Crystal; Space group; Case; Method; Remark; Result; lab value
RbIn4; I4/mmm, tetragonal; -; r2SCAN meta-GGA; -; "density 5.84 g/cm³; energy above competing phases -30 meV/atom; cohesive energy 2.31 eV/atom; states at Fermi level 0.28 per eV per atom"; -
melt-quenched amorphous Si0.72La0.28O0.429N0.954; -; -; r2SCAN+rVV10; a learned potential made the glass; density 4.20 g/cm³; -
KLiZnTe2; I-4m2, tetragonal; -; DFT (PBEsol); -; "density 4.400 g/cm³; mean distance to the nearest neighbour 2.904 Å; lattice constant a 4.339 Å; lattice constant c 14.70 Å; mean distance from the Zn site to its 4 nearest neighbours 2.706 Å"; -
Ti6Zn5In; Immm, orthorhombic; -; r2SCAN meta-GGA; -; "density 6.29 g/cm³; energy above competing phases 9 meV/atom; cohesive energy 3.42 eV/atom; states at Fermi level 0.45 per eV per atom"; -
amorphous Ge28Sb19Te28Se25; -; -; r2SCAN+rVV10; a learned potential made the glass; density 5.38 g/cm³; -
CaCN2; I-42d, tetragonal; -; DFT (PBEsol); -; "density 1.750 g/cm³; mean distance to the nearest neighbour 1.503 Å; lattice constant a 10.18 Å; lattice constant c 5.869 Å; mean distance from the Ca site to its 4 nearest neighbours 2.322 Å"; CaCN2 (R-3m): density = 2.292 g/cm³ (293 K)
HfPtSi; F-43m; -1% uniaxial strain along [001]; r2SCAN meta-GGA; -; "density 12.01 g/cm³; mean distance to the nearest neighbour 2.623 Å; shortest distance from Si to its first shell of neighbours 2.623 Å; longest distance from Si to its first shell of neighbours 2.623 Å; mean transverse strain 0.360 %"; -
Ir; Cm; no spin; r2SCAN meta-GGA; -; "density 20.71 g/cm³; cohesive energy 6.90 eV/atom; states at Fermi level 0.911 per eV per atom"; "Ir (Fm-3m): cohesive energy = 165 kcal/mol, or 7.16 eV per atom (298 K); Ir (fcc, Fm-3m): density = 22550 kg/m³, or 22.55 g/cm³"
CuNiHfO4; P2/c, monoclinic; -; r2SCAN+U; -; "density 8.02 g/cm³; energy above competing phases 74 meV/atom"; -
amorphous Al35Si27Hf23Zr15 oxide; -; -; r2SCAN+rVV10; a learned potential made the glass; "density 4.853 g/cm³; Young's modulus 119.466 GPa; mean coordination of the cations 5.024; mean bond length 1.909 Å; formation energy -3.315 eV/atom"; -
HfNiSb; P6_3/mmc, hexagonal; ISPIN = 1; r2SCAN meta-GGA; -; "density 10.72 g/cm³; cohesive energy 5.11 eV/atom; states at Fermi level 0.145 per eV per atom"; -
CuAu; Pmma; -; r2SCAN meta-GGA; -; "density 14.88 g/cm³; energy above competing phases -4 meV/atom; cohesive energy 3.71 eV/atom; states at Fermi level 0.30 per eV per atom"; CuAu (tetra-auricupride, P4/mmm): density = 15.03 g/cm³
KBaVO4; Pnma; -; r2SCAN meta-GGA; elastically unstable; density 4.07 g/cm³; -
amorphous La62Si23Hf9Al6 oxide; -; -; r2SCAN+rVV10; a learned potential made the glass; density 5.65 g/cm³; -
Cu2Be13Te14; Pm, monoclinic; -; r2SCAN+rVV10; -; "density 5.26 g/cm³; energy above competing phases 29 meV/atom; cohesive energy 3.63 eV/atom"; -
TiV5Cr6; Immm, orthorhombic; -; r2SCAN meta-GGA; -; density 6.43 g/cm³; -
a-W50Ta24B26; -; -; r2SCAN meta-GGA; a learned potential made the glass; density 16.2 g/cm³; -
Nd5Pb2Sn2; Cmce, orthorhombic; -; r2SCAN meta-GGA; -; "density 7.94 g/cm³; energy above competing phases -5 meV/atom; states at Fermi level 0.51 per eV per atom"; -
melt-quenched amorphous Ge36As30Te34; -; -; r2SCAN+rVV10; a learned potential made the glass; density 5.29 g/cm³; -
NbSI2; P1; -; r2SCAN+D4; -; "density 4.96 g/cm³; energy above competing phases 129 meV/atom"; -
La2C2SO; Cm, monoclinic; -; r2SCAN meta-GGA; -; "density 4.588 g/cm³; mean distance to the nearest neighbour 2.126 Å; mean distance from O to its 4 nearest neighbours 2.574 Å; mean distance from S to its 4 nearest neighbours 2.852 Å"; -
CaB2H8; C2, monoclinic; -; r2SCAN meta-GGA; -; "density 1.29 g/cm³; energy above competing phases 146 meV/atom; cohesive energy 3.27 eV/atom"; CaB2H8 (phase not stated): density = 1.069 g/cm³
Ba2Ni2Pd2Sb3; I-4m2; -; r2SCAN meta-GGA; -; "density 7.305 g/cm³; mean distance to the nearest neighbour 2.780 Å; lattice constant a 4.597 Å; lattice constant c 20.87 Å; mean distance from the Ni site to its 3 nearest neighbours 2.553 Å"; -
InRuNi2C; P4/mmm; -; r2SCAN meta-GGA; -; "density 9.471 g/cm³; mean distance to the nearest neighbour 2.119 Å; lattice constant a 3.898 Å; lattice constant c 3.985 Å; mean distance from the In site to its 12 nearest neighbours 2.777 Å"; -
hcp Pt; P63/mmc; -; r2SCAN meta-GGA; -; density 21 g/cm³; Pt (Fm-3m): density = 21.4 g/cm³ (at STP)
MoMg6; Fm-3m, cubic; -; r2SCAN meta-GGA; -; "density 2.615 g/cm³; mean distance to the nearest neighbour 3.005 Å; lattice constant a 8.501 Å; mean distance from the Mo site to its 12 nearest neighbours 3.005 Å"; -
Ag2MgGeO4; I-4, tetragonal; -; r2SCAN meta-GGA; -; "density 5.70 g/cm³; energy above competing phases 42 meV/atom; cohesive energy 4.32 eV/atom"; -
SrInRhO4; P2_1/m, monoclinic; -; r2SCAN meta-GGA; -; "density 6.15 g/cm³; energy above competing phases 38 meV/atom; cohesive energy 4.88 eV/atom"; -
NaCd12In; Ima2, orthorhombic; -; r2SCAN meta-GGA; -; "density 7.41 g/cm³; energy above competing phases 21 meV/atom; cohesive energy 1.20 eV/atom; states at Fermi level 0.17 per eV per atom"; -
FrLi3Al8Sb4Te8; P1, triclinic; -; r2SCAN+D4; -; "density 4.44 g/cm³; energy above competing phases 33 meV/atom"; -
La3SnO2; I4/mmm, tetragonal; -; r2SCAN+rVV10; -; "density 6.69 g/cm³; energy above competing phases 14 meV/atom; cohesive energy 6.09 eV/atom; states at Fermi level 0.35 per eV per atom"; -
melt-quenched amorphous Ge24Si21Sb24Te31; -; -; r2SCAN+rVV10; a learned potential made the glass; "density 5.099 g/cm³; Young's modulus 34.651 GPa; mean coordination 3.163; mean bond length 2.616 Å; formation energy 0.100 eV/atom"; -